DFT-r2SCAN run on Rh3Ir [I4/mmm, no. 139] finished: L* (CIELAB colour) = 92, CIE 1976 a* coordinate = -1, CIELAB b* = 3, metric chroma C*_ab = 3
DFT-r2SCAN run on GdS [Fm-3m] finished: L* (CIELAB colour) = 88, CIE 1976 a* coordinate = -5, CIELAB b* = 20, metric chroma C*_ab = 21
DFT-r2SCAN run on YMnPt6 [P4/mmm, no. 123] finished: L* (CIELAB colour) = 80, CIE 1976 a* coordinate = -1, CIELAB b* = -5, metric chroma C*_ab = 5
DFT-r2SCAN run on Ca2Au3Ga4Ge [P-4m2, no. 115] finished: L* (CIELAB colour) = 82, CIE 1976 a* coordinate = 0.00, CIELAB b* = 7, metric chroma C*_ab = 7
DFT-r2SCAN run on YSc2Mg6 [P6/mmm, no. 191] finished: L* (CIELAB colour) = 84, CIE 1976 a* coordinate = 0.00, CIELAB b* = 10, metric chroma C*_ab = 10
DFT-r2SCAN run on BaPdGe2 [Pmmn, no. 59] finished: L* (CIELAB colour) = 70, CIE 1976 a* coordinate = 0.00, CIELAB b* = 1, metric chroma C*_ab = 1
DFT-r2SCAN run on WRhB [Cmcm] finished: L* (CIELAB colour) = 81, CIE 1976 a* coordinate = 3, CIELAB b* = 1, metric chroma C*_ab = 3
DFT-r2SCAN run on Ca2Rh2Ga3 [C2/m] finished: L* (CIELAB colour) = 74, CIE 1976 a* coordinate = 3, CIELAB b* = 2, metric chroma C*_ab = 4